formula; space group; case; method; result
NbGe2; P6422; (0001) surface, 9.0 Å film; r2SCAN; mean density of states in a window of roughly ±0.2 eV centred on E_F 0.794 states/eV per atom
CsK2BP2; C2/c; -; r2SCAN+rVV10; conduction-band effective mass 0.56 m0
Ni2Ge (dinickel germanide); P-62m; (0001) plane strained biaxially by +1%; PET-OMat-S (machine-learned potential); "E_strained − E_unstrained 1.153 meV atom⁻¹; average in-plane normal stress (+ tensile, − compressive) 1.627 GPa"
KLiHgTe2; I-4m2; -; r2SCAN+rVV10; calculated direct band gap with SOC 0.82 eV